Simulation summary

formula; symmetry; method; result
CaFeO12P3Sn; R3c, rhombohedral; r²SCAN+U; "mean Ca on-site force constant 110 N/m; mean Fe on-site force constant 265 N/m; mean Sn on-site force constant 470 N/m; mean P on-site force constant 1016 N/m; mean O on-site force constant 357 N/m"
Mn2TiS4; Imma; r²SCAN; "mean Mn on-site force constant 99 N/m; mean Ti on-site force constant 105 N/m; mean S on-site force constant 115 N/m"
La2O5Pt2; P42/m, tetragonal; r²SCAN; "mean La on-site force constant 178 N/m; mean Pt on-site force constant 388 N/m; mean O on-site force constant 190 N/m"
AgF3K; Pnma, orthorhombic; r²SCAN; "mean K on-site force constant 33 N/m; mean Ag on-site force constant 232 N/m; mean F on-site force constant 70 N/m"
C6Mn2N6Ru; P-31m, trigonal; r²SCAN; "mean Mn on-site force constant 99 N/m; mean Ru on-site force constant 575 N/m; mean C on-site force constant 687 N/m; mean N on-site force constant 597 N/m"
pyrite-type CdSe2; Pa-3; r²SCAN+rVV10; "mean Cd on-site force constant 62 N/m; mean Se on-site force constant 116 N/m"
Ca2InO6V; P21/c, monoclinic; r²SCAN; "mean Ca on-site force constant 122 N/m; mean In on-site force constant 281 N/m; mean V on-site force constant 334 N/m; mean O on-site force constant 179 N/m"
Mo5B2P; I4/mcm; r²SCAN; "mean Mo on-site force constant 211 N/m; mean B on-site force constant 182 N/m; mean P on-site force constant 190 N/m"
ClMoO4Tb; C2/m, monoclinic; r²SCAN; "mean Tb on-site force constant 188 N/m; mean Mo on-site force constant 973 N/m; mean O on-site force constant 262 N/m; mean Cl on-site force constant 68 N/m"
C4H8MnN2O6; C2/c, monoclinic; r²SCAN+U+rVV10; "mean N on-site force constant 887 N/m; mean H on-site force constant 234 N/m; mean Mn on-site force constant 147 N/m; mean C on-site force constant 936 N/m; mean O on-site force constant 417 N/m"
LiAsF6; R-3; r²SCAN; "mean Li on-site force constant 40 N/m; mean As on-site force constant 848 N/m; mean F on-site force constant 192 N/m"
Ca2MgO6Ru; P21/c, monoclinic; r²SCAN; "mean Ca on-site force constant 107 N/m; mean Mg on-site force constant 165 N/m; mean Ru on-site force constant 617 N/m; mean O on-site force constant 183 N/m"
Ag3TaS4; P-43m; r²SCAN+rVV10; "mean Ag on-site force constant 66 N/m; mean Ta on-site force constant 387 N/m; mean S on-site force constant 152 N/m"
AlNTi2; R3m, rhombohedral; r²SCAN; "mean Ti on-site force constant 252 N/m; mean Al on-site force constant 106 N/m; mean N on-site force constant 263 N/m"
CuGa5Te8; P-42m, tetragonal; r²SCAN+rVV10; "mean Cu on-site force constant 71 N/m; mean Ga on-site force constant 122 N/m; mean Te on-site force constant 112 N/m"
C12H8MnN2O4; C2/c, monoclinic; r²SCAN+rVV10; "mean N on-site force constant 615 N/m; mean H on-site force constant 234 N/m; mean Mn on-site force constant 120 N/m; mean C on-site force constant 811 N/m; mean O on-site force constant 408 N/m"